DFT results

crystal; symmetry; theory; remark; result
amorphous Si78Al22 oxynitride with 33% N; -; r²SCAN+rVV10; a learned potential made the glass; "ρ 2.704 g cm⁻³; Young's modulus E 129.360 GPa; average cation coordination 4.044; bond length (mean) 1.707 angstrom; per-atom formation energy -2.279 eV per atom"
intermetallic Pd5PtAl2; No. 55; r²SCAN; -; "principal EFG component Vzz at the Al site 0.13 ×10²¹ V/m²; magnitude of the Al quadrupole coupling constant 0.466 MHz; highest Al NQR frequency 0.140 MHz"
stannite-type Cu2HgSiTe4; -; GGA-PBEsol; -; "shear modulus (VRH average) 22.49 GPa; Hill Young's modulus EH 59.54 GPa; elastic constant C11 75.94 GPa; elastic constant C12 46.22 GPa; elastic constant C13 47.35 GPa; elastic constant C33 72.62 GPa"
Rb2NaVCl6; Fm-3m; r²SCAN+U+rVV10; -; E_form -1.98 eV per atom
V3SeF7; No. 15; r²SCAN+U; -; altermagnetic (AM) stabilisation energy ΔE = min(E_non-AM) − min(EAM) -10.4 meV per magnetic atom
copper gold gallium selenide Cu2AuGaSe4; No. 121; r²SCAN; -; cell volume per atom 22.2 Å^3/atom
cesium palladium platinum sulfide Cs2PdPt2S4; No. 69; r²SCAN+SOC; -; "hole-band spin splitting 0.00 meV; valence-band spin-splitting strength αv 0.00 eV Å; energy separation of the spin-split conduction bands 0.00 meV; CB spin-splitting coefficient α 0.00 eV Å"
ordered ScSe0.5S0.5; No. 166; PET-OMat-S (machine-learned potential); -; cell volume per atom 19.2 Å^3/atom
C8H12Li2N2O13; No. 11; r²SCAN+rVV10 shifted to the HSE06 gap; -; "refractive index n at 28° from [100] (λ = 589 nm) 1.47; index of refraction along b at a wavelength of 589 nm 1.80; n at 589 nm along the indicatrix axis 38° from the crystallographic c axis 1.83"
intermetallic CrNi6Al; No. 123; r²SCAN; metallic, and in good metals electrons carry most of the heat; "bulk modulus divided by modulus of rigidity 2.05; longitudinal elastic wave velocity (vl) 6.33 km s⁻¹; transverse acoustic velocity 3.44 km s⁻¹; average speed of sound 3.84 km s⁻¹; θD 515 K; minimum lattice thermal conductivity 1.5 W/mK"
Tl2NbBr2Cl4; No. 12; r²SCAN+rVV10; -; "energy above the convex hull 0.0 meV atom⁻¹; cohesive energy of the solid 3.53 eV per atom; mass density 5.32 g cm⁻³; spin-orbit-corrected formation energy per atom -1.298 eV per atom"
BaSbO2I; No. 63; r²SCAN+rVV10; -; "average partial charge on barium by Bader partitioning 1.57 e; average partial charge on antimony by Bader partitioning 1.85 e; average partial charge on oxygen by Bader partitioning -1.34 e; average partial charge on iodine by Bader partitioning -0.74 e"
ZnGaON; No. 29; r²SCAN; -; "magnitude of the Ga quadrupole coupling constant 27.5 MHz; highest Ga NQR frequency 13.8 MHz; principal EFG component Vzz at the O site 1.71 ×10²¹ V/m²; EFG asymmetry (O) 0.20; magnitude of the O quadrupole coupling constant 1.06 MHz; highest O NQR frequency 0.315 MHz"
intermetallic Ba2Ca6Pt; No. 225; r²SCAN; -; "interband imaginary permittivity ε″ at 0.5 eV 77; interband imaginary permittivity ε″ at 0.75 eV 36; interband imaginary permittivity ε″ at 1 eV 18; interband imaginary permittivity ε″ at 1.25 eV 15; interband imaginary permittivity ε″ at 1.5 eV 12; interband imaginary permittivity ε″ at 2 eV 9.0"
RbTiIO6; No. 149; r²SCAN shifted to the HSE06 gap; -; "no(589 nm) 1.91; nc(589 nm) 1.77"
hafnium titanium antimonide HfTiSb; No. 129; PET-MAD-S 1.6 (machine-learned potential); -; "elastic constant C44 27.21 GPa; VRH Poisson's ratio 0.418; longitudinal sound speed in the polycrystalline material 3.797 km s⁻¹; shear sound speed (polycrystalline) 1.425 km s⁻¹; Debye temperature from elastic wave velocities 177.1 K"
K5La4Si4O16F; I-4; r²SCAN; -; "elastic stiffness constant C11 160 GPa; elastic stiffness constant C12 63.2 GPa; elastic stiffness constant C13 57.1 GPa; elastic stiffness constant C33 154 GPa; elastic stiffness constant C44 37.2 GPa; elastic stiffness constant C66 32.9 GPa"
intermetallic TiTaWRu; No. 99; r²SCAN; metallic, and in good metals electrons carry most of the heat; "κe (Wiedemann–Franz, 300 K) 74 W/mK; bulk modulus divided by modulus of rigidity 2.47; longitudinal elastic wave velocity (vl) 5.21 km s⁻¹; transverse acoustic velocity 2.67 km s⁻¹; average speed of sound 2.99 km s⁻¹; θD 356 K; minimum lattice thermal conductivity 0.94 W/mK"
intermetallic HfNb3Zn4; No. 139; vdW-DF-cx; without LO-TO splitting; maximum zone-center phonon frequency (no LO-TO splitting) 257 1/cm
SrMg3Pd2; P6/mmm; r²SCAN; -; "Pd 4d orbital occupancy per atom 9.7; palladium 4d band centre (filled states only, Fermi level at zero) -3.03 eV"
intermetallic Zr2CrTi2Mn; No. 63; GGA-PBEsol; -; avg. distance from Ti to its 12 NNs 2.808 angstrom
WRu3; Pmmn; r²SCAN; -; "mass density 14.38 g cm⁻³; mean distance to the closest neighbouring atom 2.676 angstrom; a 4.332 angstrom; b-axis length 5.477 angstrom; unit cell dimension c 4.740 angstrom; shortest interatomic distance involving W 2.674 angstrom"
ScTaO4; P1; r²SCAN; -; conduction-band effective mass 2.01 m₀
Ru3AlGe2; Cmmm; r²SCAN; -; "interband imaginary permittivity ε″ at 3 eV 16; interband imaginary permittivity ε″ at 5 eV 6.9"